DFT results

Cs2SnF2I4 (I4/mmm) by r2SCAN -> calculated density 4.146 g/cm^3, mean NN distance 2.823 Å, length of lattice vector a 8.292 Å, c-axis lattice parameter 10.84 Å, mean distance between the tin site and the 2 closest atoms 1.989 Å
melt-quenched amorphous Fe91Ta9 by r2SCAN (remark: a learned potential made the glass; some cells are partly ordered) -> mass density (ρ) 8.86 g/cm^3
glassy LaO1.23N0.18 by r2SCAN+rVV10 (remark: a learned potential made the glass) -> mass density (ρ) 6.15 g/cm^3
amorphous Sb29Ge20Si20Te31 by r2SCAN+rVV10 (remark: a learned potential made the glass) -> mass density (ρ) 5.15 g/cm^3